DFT results

When orthorhombic Sb$_{6}$O$_{15}$S$_{2}$ [No. 37] is calculated with r²SCAN, the E above hull is 0.0 meV/atom, the cohesion energy is 4.21 eV/atom, the ρ is 5.04 g cm⁻³ and the ΔH$_{f}$ (incl. SOC) is -1.424 eV/atom.
When the interface of PbZr$_{0.25}$Sn$_{0.75}$O$_{3}$ with BaHf$_{0.75}$Ti$_{0.25}$O$_{3}$ (substrate: BaHf$_{0.75}$Ti$_{0.25}$O$_{3}$(001)) is calculated with a dielectric-dependent hybrid + SOC (remark: this method failed a lab check: barrier for electrons), the conduction band offset (BaHf$_{0.75}$Ti$_{0.25}$O$_{3}$ relative to PbZr$_{0.25}$Sn$_{0.75}$O$_{3}$) is 0.223 eV.
We ran r²SCAN on the (110) surface plane of MgAgAs-type PtErSb (PtErSb termination above PtErSb) and found that its surface energy γ is 1.29 J/m².
We ran r²SCAN+rVV10 on fcc Cu(111) on orthorhombic NiSi(011) and found that its ideal work of separation is 3.02 J/m², its minimum distance across the interface d$_{min}$ is 2.20 Å and its contact potential difference Φ(Cu) − Φ(NiSi) is 0.174 eV.